Calculated properties

BaZn3Al2 [P6/mmm]; r2SCAN; net spin moment 0.00 μB per atom
Ru6CoCu [Pm-3], on the lattice of Ru6CoAg; r2SCAN (remark: doubtful); net spin moment 0.57 μB per atom
Ce2TaIr4Si3 [P-4m2]; r2SCAN; net spin moment 0.00 μB per atom
CsTa3W4SnSb2 [C2/m]; r2SCAN+rVV10; net spin moment 0.00 μB per atom
Mg2Si2C2O3 [P-3m1]; r2SCAN; net spin moment 0.00 μB per atom
Sc15Ru20In4Ga [P1]; r2SCAN; net spin moment 0.00 μB per atom
alpha-NaMnO2 [C2/m]; r2SCAN+U; net spin moment 0.00 μB per atom
Cs3Mn2Cl2F5 [I4/mmm]; r2SCAN+U; net spin moment 0.00 μB per atom